First-principles data

NaGdSe₂ (space group R3̄m, no. 166), -0.8% equibiaxial strain in (0001)
functional: r²SCAN
min. optical phonon freq. at Γ (imag. as negative): 109.5 cm^-1

HfTiSe2Te2 (space group P2/m)
functional: r2SCAN+D3(BJ)
min. optical phonon freq. at Γ (imag. as negative): -94.91 cm^-1